crystal, space group, theory, magnetic moment per formula unit [μB]
Na2MoO4, "Fddd, No. 70", hybrid DFT (HSE06), 0.00
Tl2MgF4, "I4/mmm, No. 139", DFT (r2SCAN), 0.00
Cs2PdI6, "I4/mmm, No. 139", DFT (r2SCAN), 0.00
RaFeAtO6, "P312, No. 149", r2SCAN+U, 0.00